First-principles data

formula & symmetry & method & E_hull [meV atom⁻¹] & E_coh [eV/atom] & density of states at the Fermi energy [per eV per atom] & unrenormalized Sommerfeld coefficient γ_0 [mJ/(mol K²)] & density ρ [g/cm3] \\
\hline
Sc3Mg2Cu3 & Immm & DFT-r2SCAN & 47 & 3.56 & 0.66 & 12.32 & 4.26 \\